At the PET-OMAD-S (machine-learned potential) level, TiPtPd₂Ge₂ (#10) shows a unit cell volume of 179.5 Å³, a number of atoms in the cell of 12 and a volume per atom of 14.96 Å³.

At the r2SCAN+rVV10 level, BaLaAlTe₄ (#11) shows a unit cell volume of 496.0 Å³, a number of formula units Z of 2 and a volume per atom of 35.43 Å³.

According to r2SCAN+rVV10, Ag3TeI (Pc) has a unit cell volume (Z = 2) of 262.2 Å³.

At the r2SCAN+rVV10 level, InThSe₃ (#164) shows a unit cell volume of 319.5 Å³ and a number of formula units Z of 2.

According to DFT (r2SCAN), Li₂ScGa (#225) has a unit cell volume (Z = 4) of 252.0 Å³.

According to DFT-PBEsol, PtFe₅ (#2) has a unit cell volume (Z = 1) of 72.10 Å³.

According to PET-OMAD-S+D3(BJ) (machine-learned potential), Al3AsSb2 (P3m1) has a unit cell volume of 313.3 Å³, a number of formula units Z of 2 and a volume per atom of 26.11 Å³.

According to DFT-PBE, Na₂CdGe₂S₆ (#9) has a unit cell volume of 1117 Å³, a number of atoms in the cell of 44 and a volume per atom of 25.38 Å³.

At the DFT-PBEsol level, RbNa₅As₂ (#71) shows a unit cell volume of 502.9 Å³ and a number of atoms in the cell of 16.

According to DFT (r2SCAN), InGaN₂ (#10) has a unit cell volume of 132.6 Å³ and a number of atoms in the cell of 12.

According to r2SCAN+rVV10, NaRhCd3 (P-3m1) has a unit cell volume (Z = 2) of 218.5 Å³.

At the PET-OMat-S (machine-learned potential) level, ScAlN₂ (#129) shows a unit cell volume of 81.28 Å³ and a number of formula units Z of 2.

According to vdW-DF-cx, Sn₃TeSe₈ (#166) has a unit cell volume (hexagonal axes, 36 atoms) of 956.5 Å³.

At the hybrid DFT (HSE06) level, CaZnLaAg (P4mm) shows a unit cell volume (4 atoms) of 107.8 Å³.

According to DFT (r2SCAN), KFeZr₂Se₅ (#11) has a unit cell volume of 481.7 Å³, a number of atoms in the cell of 18 and a volume per atom of 26.76 Å³.

At the DFT-PBEsol level, YAgZn2 (Fm-3m) shows a unit cell volume of 283.9 Å³, a number of formula units Z of 4 and a volume per atom of 17.74 Å³.

According to DFT (r2SCAN), Ca₂MnIr₃ (#166) has a unit cell volume (hexagonal axes, Z = 3) of 320.9 Å³.

According to DFT-PBEsol, In3Ga2N5 (R3m) has a unit cell volume (hexagonal axes) of 414.7 Å³ and a number of atoms in the cell of 30.

At the DFT (r2SCAN) level, Mn₂Pd₄Pt₃ (#12) shows a unit cell volume of 269.3 Å³ and a number of atoms in the cell of 18.

According to DFT (r2SCAN), BaCu2Se2 (Pnma) has a unit cell volume (20 atoms) of 432.8 Å³.

According to r2SCAN+SOC, Ca₄N₂HI (#166) has a unit cell volume (hexagonal axes, 24 atoms) of 463.8 Å³.

According to r2SCAN+rVV10, K₂MgSe₂ (#72) has a unit cell volume (Z = 4) of 606.2 Å³.

According to HSE06+D3(BJ), PSCl (#156) has a unit cell volume of 58.34 Å³ and a number of atoms in the cell of 3.

According to DFT (r2SCAN), CaNi₄Ga₂ (#136) has a unit cell volume of 196.4 Å³ and a number of formula units Z of 2.

At the PET-OMat-S (machine-learned potential) level, Fe₄CoNi₃ (#123) shows a unit cell volume of 89.62 Å³ and a number of formula units Z of 1.

According to hybrid DFT (HSE06), AgZn₂InS₄ (#7) has a unit cell volume (16 atoms) of 355.4 Å³.

At the DFT (r2SCAN) level, AgAl₃ (#166) shows a unit cell volume (hexagonal axes, Z = 3) of 195.4 Å³.

According to r2SCAN+D3(BJ)+SOC, Hf3Sn (Pm-3n) has a unit cell volume of 169.8 Å³ and a number of atoms in the cell of 8.

According to DFT (r2SCAN), SnPt₃Te₈ (#10) has a unit cell volume (12 atoms) of 335.0 Å³.

According to DFT-PBEsol, FrYS₂ (#166) has a unit cell volume (hexagonal axes) of 344.1 Å³, a number of formula units Z of 3 and a volume per atom of 28.67 Å³.

At the vdW-DF2 level, zincblende gallium mononitride (#216) shows a unit cell volume (Z = 4) of 101.3 Å³.

According to DFT-PBEsol, Cs₂CoSe₂ (#72) (remark: not the ground state) has a unit cell volume of 667.7 Å³ and a number of atoms in the cell of 20.